With the Boltzmann equation for a metal (r2SCAN, scaled by Ziman's formula, with PBEsol's spin-orbit correction), we obtain for C3 Mo4 N3 Ta2 in Pmm2 (spin-orbit: if heavy) a phonon contribution to the electrical resistivity at 77 K (Ziman formula) of 0.70 uOhm cm.